Simulation summary

Calculations on CH₃NH₃C₄H₅O₆ (P1) with r2SCAN+rVV10 yield an electron effective mass m* of 8.90 m_0.
With DFT-r2SCAN, we obtain for PbZrO₃ (Cm) an ω_max of 788 cm^-1, a highest zone-centre LO frequency of 760 cm^-1, an average phonon frequency of 276 cm^-1, a Debye temperature from the mean phonon frequency of 529 K, a widest phononic band gap of 100 cm^-1 and a ZPVE of 51.3 meV atom⁻¹.
With DFT-r2SCAN, we obtain for Zn2AlAsO6 (C2/c) (at 300 K) a cubic anharmonic force as a percentage of the harmonic force at classical thermal displacements of 13, a percentage share of four-phonon interactions in the scattering of heat-conducting phonons of 4 and a wave-like tunneling share of κL in percent of 3.
Calculations on YCoSi (P4/nmm) with optPBE-vdW yield a net magnetization of 0.08 Bohr magnetons per atom.
Calculations on KCr(SO₄)₂ (P-3) with r2SCAN+U yield a m* of holes parallel to the (001) plane of 11 m_0 and an effective mass of holes in the c direction of 14 m_0.
With DFT-r2SCAN, we obtain for NbFePt₄ (C2/m) a nearest-neighbour bond length d(Fe–Pt) of 2.75 Å, a nearest-neighbour bond length d(Nb–Pt) of 2.75 Å and a minimum Pt–Pt interatomic distance of 2.75 Å.
Calculations on an interstitial hydrogen atom (Hᵢ) in Na₂Cu₂ZrS₄ (C2/m) (under the most favorable growth conditions for the defect) with r2SCAN with HSE06 band edges yield a formation energy with the Fermi level at midgap of 1.36 eV.
Calculations on NaSb(PO₄)₂ (C2/m) with DFT-HSE06 yield a calculated energy gap of 4.54 eV.
With DFT-r2SCAN, we obtain for LaAuGa3 (I-4m2) a ρλ product along the least favorable axis of 22.1 ×10⁻¹⁶ Ω m².
With DFT-r2SCAN, we obtain for La₅In₄Sn (P4/mmm) a cell volume per atom of 31.0 Å^3/atom.
Calculations on MnCrNbO₆ (P4₂nm) with r2SCAN+U yield a heat of formation of -2.44 eV atom⁻¹.
With r2SCAN+rVV10, we obtain for BaGaAlSe₄ (P4/nbm) a B/G ratio of 1.74, a speed of longitudinal sound waves of 3.55 km/s, a transverse speed of sound of 2.03 km/s, a Debye-averaged speed of sound of 2.25 km/s, a Debye temperature of 219 K and a minimal lattice thermal conductivity (k_min) of 0.45 W/mK.